First-principles data

Formula; Symmetry; Functional; Result
CaAu2In; P63/mmc; r2SCAN meta-GGA; "In quadrupolar coupling constant CQ (absolute value) 335 MHz; highest NQR transition frequency for In 55.8 MHz"
NbNiPt6; Fmmm; r2SCAN meta-GGA; "Ni quadrupolar coupling constant CQ (absolute value) 16.3 MHz; highest NQR transition frequency for Ni 8.24 MHz"
LaNiRhGa2; P4/nmm; r2SCAN meta-GGA; "Ni quadrupolar coupling constant CQ (absolute value) 12.9 MHz; highest NQR transition frequency for Ni 6.46 MHz; principal component of the electric field gradient at the rhodium site -4.71 ×10²¹ V/m²; quadrupole asymmetry parameter for rhodium 0.00"
ZrTiAu4; P4/mmm; r2SCAN meta-GGA; "Ti quadrupolar coupling constant CQ (absolute value) 6.47 MHz; highest NQR transition frequency for Ti 1.39 MHz"
Sr2Ni2Ga3; C2/m; r2SCAN meta-GGA; "Ni quadrupolar coupling constant CQ (absolute value) 10.0 MHz; highest NQR transition frequency for Ni 5.68 MHz"
Sc2TiPd3; Cmmm; r2SCAN meta-GGA; "Ti quadrupolar coupling constant CQ (absolute value) 9.52 MHz; highest NQR transition frequency for Ti 2.03 MHz"
Ni(BF4)F; C2/c; r²SCAN+U; "B quadrupolar coupling constant CQ (absolute value) 0.103 MHz; highest NQR transition frequency for B 0.059 MHz"
CaZn3Al2; P6/mmm; r2SCAN meta-GGA; "Zn quadrupolar coupling constant CQ (absolute value) 3.01 MHz; highest NQR transition frequency for Zn 0.827 MHz; principal component of the electric field gradient at the aluminum site -1.55 ×10²¹ V/m²; quadrupole asymmetry parameter for aluminum 0.00; Al quadrupolar coupling constant CQ (absolute value) 5.50 MHz; highest NQR transition frequency for Al 1.65 MHz"
Hf2Ti3Sb2; C2/m; r2SCAN meta-GGA; "Sb quadrupolar coupling constant CQ (absolute value) 112 MHz; highest NQR transition frequency for Sb 32.6 MHz"
Hf4MoC3N2; R-3m; r2SCAN meta-GGA; "N quadrupolar coupling constant CQ (absolute value) 0.248 MHz; highest NQR transition frequency for N 0.186 MHz"
SrLaPt2Ge4; Amm2; r2SCAN meta-GGA; "La quadrupolar coupling constant CQ (absolute value) 19.2 MHz; highest NQR transition frequency for La 3.95 MHz"
ZrPdAg; P63/mmc; r2SCAN meta-GGA; "Pd quadrupolar coupling constant CQ (absolute value) 77.2 MHz; highest NQR transition frequency for Pd 23.2 MHz; principal component of the electric field gradient at the silver site -1.84 ×10²¹ V/m²; quadrupole asymmetry parameter for silver 0.00"
HfZrTiAg; P4mm; r2SCAN meta-GGA; "Zr quadrupolar coupling constant CQ (absolute value) 8.82 MHz; highest NQR transition frequency for Zr 2.65 MHz; principal component of the electric field gradient at the titanium site 0.19 ×10²¹ V/m²; quadrupole asymmetry parameter for titanium 0.00; Ti quadrupolar coupling constant CQ (absolute value) 1.14 MHz; highest NQR transition frequency for Ti 0.244 MHz"
ThSbTe; P4/nmm; r²SCAN+rVV10; "Sb quadrupolar coupling constant CQ (absolute value) 349 MHz; highest NQR transition frequency for Sb 105 MHz; principal component of the electric field gradient at the tellurium site -6.81 ×10²¹ V/m²; quadrupole asymmetry parameter for tellurium 0.00"
ScHf2AlC; P4/mmm; r2SCAN meta-GGA; "Hf quadrupolar coupling constant CQ (absolute value) 5089 MHz; highest NQR transition frequency for Hf 1087 MHz; principal component of the electric field gradient at the aluminum site 0.03 ×10²¹ V/m²; principal component of the electric field gradient at the carbon site 0.48 ×10²¹ V/m²; quadrupole asymmetry parameter for carbon 0.00"
Sr2AsI; R-3m; r²SCAN+rVV10; "As quadrupolar coupling constant CQ (absolute value) 27.4 MHz; highest NQR transition frequency for As 13.7 MHz; principal component of the electric field gradient at the iodine site 0.131 ×10²¹ V/m²; quadrupole asymmetry parameter for iodine 0.00; I quadrupolar coupling constant CQ (absolute value) 2.18 MHz; highest NQR transition frequency for I 0.654 MHz"
NiIr2S4; Fd-3m; r2SCAN meta-GGA; "S quadrupolar coupling constant CQ (absolute value) 2.23 MHz; highest NQR transition frequency for S 1.11 MHz"
CsGdMnTe3; Cmcm; r²SCAN+rVV10; "Gd quadrupolar coupling constant CQ (absolute value) 149 MHz; highest NQR transition frequency for Gd 74.5 MHz; principal component of the electric field gradient at the manganese site -2.48 ×10²¹ V/m²; quadrupole asymmetry parameter for manganese 0.07; Mn quadrupolar coupling constant CQ (absolute value) 19.8 MHz; highest NQR transition frequency for Mn 5.94 MHz"
NbRuPd; Cmcm; r2SCAN meta-GGA; "Ru quadrupolar coupling constant CQ (absolute value) 61.8 MHz; highest NQR transition frequency for Ru 17.7 MHz; principal component of the electric field gradient at the palladium site 5.94 ×10²¹ V/m²; quadrupole asymmetry parameter for palladium 0.18; Pd quadrupolar coupling constant CQ (absolute value) 94.8 MHz; highest NQR transition frequency for Pd 28.3 MHz"
CsRb2CoCl5; I4/mcm; r²SCAN+U+rVV10; "Rb quadrupolar coupling constant CQ (absolute value) 12.4 MHz; highest NQR transition frequency for Rb 6.22 MHz; principal component of the electric field gradient at the cobalt site -1.95 ×10²¹ V/m²; quadrupole asymmetry parameter for cobalt 0.00; Co quadrupolar coupling constant CQ (absolute value) 19.8 MHz; highest NQR transition frequency for Co 4.25 MHz"
Mg8ZnGa2; C2/m; r2SCAN meta-GGA; "Ga quadrupolar coupling constant CQ (absolute value) 9.35 MHz; highest NQR transition frequency for Ga 5.30 MHz"
Y5ZnS4; I4/m; r2SCAN meta-GGA; "S quadrupolar coupling constant CQ (absolute value) 1.60 MHz; highest NQR transition frequency for S 0.875 MHz"
HfTiFe; Imma; r2SCAN meta-GGA; "Ti quadrupolar coupling constant CQ (absolute value) 9.26 MHz; highest NQR transition frequency for Ti 1.80 MHz; principal component of the electric field gradient at the iron site -1.29 ×10²¹ V/m²; quadrupole asymmetry parameter for iron 0.45"
TlAgMoO5; C2/c; r2SCAN meta-GGA; "Mo quadrupolar coupling constant CQ (absolute value) 1.21 MHz; highest NQR transition frequency for Mo 0.354 MHz"
YHBrCl; R3m; r²SCAN+rVV10; "Cl quadrupolar coupling constant CQ (absolute value) 0.887 MHz; highest NQR transition frequency for Cl 0.444 MHz"
Ba4Fe3MoO12; P4/mmm; r²SCAN+U; "Mo quadrupolar coupling constant CQ (absolute value) 2.62 MHz; highest NQR transition frequency for Mo 0.785 MHz"
CaPd5In2; Immm; r2SCAN meta-GGA; "In quadrupolar coupling constant CQ (absolute value) 282 MHz; highest NQR transition frequency for In 47.0 MHz"
Ba2Pd4In3Sb; P-4m2; r2SCAN meta-GGA; "Sb quadrupolar coupling constant CQ (absolute value) 189 MHz; highest NQR transition frequency for Sb 56.7 MHz"
Pd3BiSb; C2/m; r2SCAN meta-GGA; "Sb quadrupolar coupling constant CQ (absolute value) 251 MHz; highest NQR transition frequency for Sb 75.1 MHz"
TlAgMgCl4; P21/m; r²SCAN+rVV10; "Mg quadrupolar coupling constant CQ (absolute value) 4.22 MHz; highest NQR transition frequency for Mg 1.21 MHz"
Na(NH3)I; P21/m; r²SCAN+rVV10; "N quadrupolar coupling constant CQ (absolute value) 3.80 MHz; highest NQR transition frequency for N 2.87 MHz; principal component of the electric field gradient at the iodine site -6.00 ×10²¹ V/m²; quadrupole asymmetry parameter for iodine 0.06; I quadrupolar coupling constant CQ (absolute value) 99.9 MHz; highest NQR transition frequency for I 29.9 MHz"
brannerite-type MgV2O6; -; r²SCAN+rVV10; "V quadrupolar coupling constant CQ (absolute value) 5.55 MHz; highest NQR transition frequency for V 1.18 MHz"